r2SCAN+rVV10 with HSE06 band edges run on PdF4(110) (Fdd2) covered by YOF(0001) (R-3m) finished: ΔEv (film relative to the substrate) = 1.34 eV, ΔEc (film relative to the substrate) = 5.04 eV
r2SCAN+rVV10 run on K2CaPbSb2 (Ibam) finished: Ca quadrupolar coupling constant CQ (absolute value) = 0.958 MHz, Ca NQR frequency ν_NQR (highest line) = 0.205 MHz, electric field gradient (EFG) Vzz at lead nuclei = -9.52 ×10²¹ V/m², ηQ(Pb) = 0.04, electric field gradient (EFG) Vzz at antimony nuclei = 18.4 ×10²¹ V/m², ηQ(Sb) = 0.98
HSE12s run on GaMoO4F (P4/nmm), at 4 GPa finished: volume = 12.5 Å³/atom
r2SCAN+rVV10 run on CaZrO3(100) (Pnma)/FeCo(110) (Pm-3m) junction (remark: this method missed its lab check) finished: out-of-plane static permittivity of the film's bulk crystal = 28.4, bulk ε∞ of the film material along the surface normal = 4.32
DFT (r2SCAN) run on Ag6(PF6)F6 (R-3) finished: nearest-neighbour bond length d(P–F) = 1.62 Å, nearest-neighbour bond length d(Ag–F) = 2.18 Å
r2SCAN+D3(BJ) run on AsP3 (Pm), sheet, 2 layers finished: cleavage energy Ecl = 0.24 J/m²
hybrid DFT (HSE06) run on Ca2Ni3CuSnSi (P3m1) finished: density of states within about 0.2 eV of the Fermi energy = 0.405 states/eV per atom
r2SCAN+U run on Ca2MnSbO6 (P21/m), neutral calcium vacancy, site 2e at 0.51 0.25 0.04, Ca-rich finished: change in net magnetic moment = 2 μB
RPBE run on (11-20) ZrN surface (P63/mmc) finished: Ead of C using RPBE = 2.79 eV
DFT (r2SCAN) run on L10 NiCu, dilute Mg solute (remark: it replaces Ni) finished: ΔH_soln (at solute saturation) = 0.14 eV, solute-induced volume change = 5.0 Å³ per solute atom
DFT-PBEsol run on ordered Mg0.5Hg0.5SnP2 (I-4), -1.6% uniaxial strain along [001] finished: minimum optical phonon frequency ω_min at the Γ point (imaginary modes negative) = 49.58 cm^-1
r2SCAN+U run on V2O2(AsO4) (P212121) finished: me* along a = 2.1 m_e, electron effective mass along the b axis = 16 m_e
DFT (r2SCAN) run on (10-1) Ba3B6O11F2 surface (P21), 3 O termination above O, from the bulk band edges finished: conduction band minimum below the vacuum level = 0.80 eV
DFT (r2SCAN) run on K3SnF9 (C2/c) finished: energy above hull (E_hull) = 0.0 meV atom⁻¹, cohesive energy of the solid = 3.61 eV/atom, theoretical density = 3.13 g cm⁻³, formation energy with SOC = -2.557 eV/atom
DFT (r2SCAN) run on Ba10Ge7O3 (P-6m2) finished: first-neighbor distance r(Ge–Ge) = 2.48 Å, nearest-neighbour bond length d(Ba–O) = 2.60 Å, nearest-neighbour bond length d(Ba–Ge) = 3.39 Å
r2SCAN+U shifted to the HSE06 gap run on MnSnTeO6 (P-31c) finished: direct-transition absorption onset at α = 1 × 10⁴ cm⁻¹ = 3.72 eV, calculated offset of the absorption onset above the band gap = 0.79 eV, direct-transition absorption onset at α = 10 × 10⁴ cm⁻¹ = 4.54 eV, direct-transition absorption coefficient α(589 nm) = 0.00 per μm, maximum theoretical PV efficiency for a 0.5-micrometer-thick absorber (direct absorption only) = 1.4 %